DFT results

We ran DFT (r2SCAN) on AgFeCr4S8 [F-43m] and found that its unit-cell volume (Z = 4) is 1020 Å³ and its volume per atom is 18.21 Å³.
We ran PET-OMat-S (machine-learned potential) on GaAl2P3 [P3m1] and found that its volume of the unit cell (6 atoms) is 125.3 Å³.